Crystal & Symmetry & Method & Result \\
\hline
Er2C2Te & C2/c & HSE06 & enthalpy of formation -0.83 eV/atom \\
IrB & Cmcm & PBEsol with spin–orbit coupling & intrinsic resistivity at 300 K 13.0 μΩ·cm \\
Rb4NaGeO3(NH)(NH2) & P-1 & G0W0 with the Bethe-Salpeter equation (from r2SCAN) & computed optical gap E_opt from G_0W_0 plus the Bethe-Salpeter equation 3.75 eV; G0W0-BSE energy of the first direct exciton 3.75 eV; computed exciton binding energy Eb accounted for in the optical band gap 0.76 eV \\
Y2AlVO6 & P21/c & r2SCAN+U & E_hull 6 meV/atom; theoretical density 5.44 g/cc \\